We ran DFT-r2SCAN on MgMoCo (Pc, #7) and found that its calculated energy band gap is 0.00 eV.
When Zn3In2Se6 (R3, #146) is calculated with DFT-r2SCAN, the m_h* (harmonic average over directions) is 0.390 m0, the Voigt–Reuss–Hill shear modulus is 22.11 GPa, the isotropic Young's modulus in the Voigt–Reuss–Hill (VRH) scheme is 56.65 GPa, the elastic tensor component C11 is 75.66 GPa, the elastic tensor component C12 is 32.53 GPa and the elastic tensor component C13 is 20.54 GPa.
We ran revPBE+D3 on cubic CeO2 and found that its total (electronic + ionic) dielectric constant is 30.0. In the lab, it shows a static permittivity of 21.2 (293 K, at 0.5 to 1.5 MHz).
We ran r2SCAN+U on V3O5F3 (Cc) and found that its calculated energy band gap is 0.64 eV.
We ran DFT-r2SCAN on Zr5Co2Au (I4/mcm, #140) and found that its per-atom electron population of the occupied Zr(4d) states is 3.1, its occupied Zr 4d band center relative to the Fermi level is -1.93 eV, its per-atom electron population of the occupied Co(3d) states is 7.8, its occupied Co 3d band center relative to the Fermi level is -2.13 eV, its per-atom electron population of the occupied Au(5d) states is 9.5 and its occupied Au 5d band center relative to the Fermi level is -5.55 eV.
When SnGeSe2 (P21/c, #14) is calculated with r2SCAN+rVV10, the volume is 25.5 Å³/atom.
We ran DFT-PBEsol on Y4Ir7Ge6 (Im-3m, #229) and found that its average DOS within approximately ±0.4 eV of the Fermi level is 0.385 states/eV per atom, its Voigt–Reuss–Hill shear modulus is 106.5 GPa, its isotropic Young's modulus in the Voigt–Reuss–Hill (VRH) scheme is 265.7 GPa, its elastic tensor component C11 is 303.1 GPa, its elastic tensor component C12 is 111.5 GPa and its elastic tensor component C44 is 114.2 GPa.
When I41/amd TiO2(112) on R-3 La4Ti3O12(10-14) is calculated with r2SCAN+rVV10, the work of separation is 1.45 J/m^2, the shortest distance across the interface is 1.88 Å and the interfacial dipole shift is 1.69 eV.
We ran r2SCAN+rVV10 on In0.5Ga0.35Zn0.09Al0.06Ox glass (remark: a learned potential made the glass) and found that its Cahill-Pohl minimum thermal conductivity at 300 K is 0.92 W/m-K, its high-temperature limit of the Cahill-Pohl minimum thermal conductivity is 1.0 W/m-K, its longitudinal sound velocity is 5.00 km/s and its transverse acoustic velocity is 2.55 km/s.
We ran DFT-r2SCAN on Ca5Si2N6 (C2/m, #12) (at a temperature of 300 K) and found that its median MFP of heat-carrying phonons is 2.6 nm, its κ-weighted median phonon speed is 2.7 km/s and its median relaxation time τ of the heat carriers is 1.1 ps.
We ran r2SCAN+rVV10 on C5H18Cl3N5O3RuS (P21) and found that its average volume of ruthenium atoms by Bader partitioning is 12.9 Å3, its average volume of carbon atoms by Bader partitioning is 10.4 Å3, its average volume of oxygen atoms by Bader partitioning is 19.3 Å3, its average volume of nitrogen atoms by Bader partitioning is 13.2 Å3, its average volume of hydrogen atoms by Bader partitioning is 3.7 Å3 and its average volume of sulfur atoms by Bader partitioning is 10.3 Å3.
When NiRhPt (Cm, #8) is calculated with DFT-r2SCAN, the fractional change in magnetic moment per fractional change in volume is 2.32 and the bulk modulus is 235 GPa.
We ran DFT-r2SCAN on Mg3Pd4Zn4 (I4/mmm, #139) and found that its interband ε_2 at 0.5 eV is 71, its interband ε_2 at 0.75 eV is 43, its interband ε_2 at 1 eV is 33, its interband ε_2 at 1.25 eV is 24, its interband ε_2 at 1.5 eV is 12 and its interband ε_2 at 2 eV is 6.0.
When MgZr4 (I4/m, #87) is calculated with DFT-r2SCAN, the C16 is -13.6 GPa.
When Tl2AgI3 (R-3, #148) is calculated with r2SCAN+rVV10, the formation energy is -0.59 eV/atom.
We ran r2SCAN+rVV10 on Sn3NbTe5 (P3) and found that its formation energy is -0.35 eV/atom.
When CsCuCl3 (P6122, #178) is calculated with r2SCAN+rVV10 and HSE06 (remark: signs depend on the cell's orientation), the piezoelectric charge coefficient d14 is 2.6 pC/N.
We ran r2SCAN+rVV10 on Zn0.46Si0.3Ga0.24Ox glass (remark: a learned potential made the glass) and found that its Cahill-Pohl minimum thermal conductivity at 300 K is 0.98 W/m-K, its high-temperature limit of the Cahill-Pohl minimum thermal conductivity is 1.1 W/m-K, its longitudinal sound velocity is 5.27 km/s and its transverse acoustic velocity is 2.74 km/s.
We ran r2SCAN+U on LiNi(SO4)F (P-1, #2) and found that its shear elastic modulus is 34.9 GPa, its Young's modulus E is 90.2 GPa, its Poisson ratio (ν) is 0.29, its mass per unit volume is 3.47 g/cc, its bulk modulus is 69.5 GPa and its universal anisotropy factor A_U is 0.93.
We ran r2SCAN with HSE06 band edges on gallium-site silicon (Si_Ga) in stannite CuZn2GaSe4 (I-42m, #121) (in the growth limit that most favours this defect) and found that its energy of defect formation with the Fermi level at the gap centre is 0.53 eV.
When Pb2HfO6 (P42/mnm, #136) is calculated with DFT-r2SCAN, the per-atom electron population of the occupied O(2p) states is 4.9 and the DOS-weighted average of E − E_VBM over occupied O 2p states is -2.00 eV.
We ran DFT-r2SCAN on MgCo4Si6 (I-42m, #121) and found that its calculated energy band gap is 0.00 eV.
When PaSc3Ru3 (R3m, #160) is calculated with DFT-r2SCAN, the Pa 6d projected DOS at the Fermi level (states/eV per Pa atom) is 0.24, the Pa 5f projected DOS at the Fermi level (states/eV per Pa atom) is 0.38, the Sc 3d projected DOS at the Fermi level (states/eV per Sc atom) is 0.40 and the Ru 4d projected DOS at the Fermi level (states/eV per Ru atom) is 0.20.
We ran DFT-PBEsol on HfTa3SiC2 (Cmcm, #63) (remark: without LO-TO splitting) and found that its highest phonon wavenumber at q = 0 (without LO–TO splitting) is 671 cm-1.
We ran DFT-r2SCAN on barylite (BaBe2Si2O7) (Pnma, #62) and found that its root-mean-square displacement of Ba along one axis at 0 K is 0.039 Å, its root-mean-square displacement of Be along one axis at 0 K is 0.058 Å, its root-mean-square displacement of Si along one axis at 0 K is 0.040 Å and its root-mean-square displacement of O along one axis at 0 K is 0.055 Å.
When Ba2CoAuN (P4/mmm, #123) is calculated with DFT-HSE06, the min. optical phonon freq. at Γ (imag. as negative) is 41.22 cm-1.
We ran DFT-HSE06 on Mg2Zn2SeTe3 (P-4m2, #115) and found that its calculated energy band gap is 2.56 eV.
When YCr(BO3)2 (R-3) is calculated with r2SCAN+U, the effective mass of holes in the a–b plane is 3.4 m0 and the hole effective mass along the c axis is 2.1 m0.
We ran optPBE-vdW on NbMo2 (I4/mmm) and found that its average DOS within approximately ±0.2 eV of the Fermi level is 0.502 states/eV per atom, its mean Fermi velocity ⟨v_F⟩ is 7.465 10⁵ m/s, its Voigt–Reuss–Hill shear modulus is 95.57 GPa, its isotropic Young's modulus in the Voigt–Reuss–Hill (VRH) scheme is 251.5 GPa, its elastic tensor component C11 is 401.9 GPa and its elastic tensor component C12 is 142.2 GPa.
We ran DFT-r2SCAN on FePtP (P4/nmm, #129) and found that its Re(ε) at 633 nm is 5.8 and its imaginary permittivity ε″ at 633 nm is 17.
We ran HSE06+BSE on SrPbZn2Cl8 (I-4, #82) and found that its binding energy of the first direct exciton is 0.735 eV, its lowest bright exciton energy is 4.756 eV, its strong-absorption onset (α = 10 μm⁻¹) is 4.571 eV, its reflectance R at λ = 589 nm is 12.35 % and its 589 nm refractive index is 2.083.
When SnGeSeTe (R3m, #160) is calculated with PET-OMAD-S (machine-learned potential), the min. optical phonon freq. at Γ (imag. as negative) is 60.48 cm-1.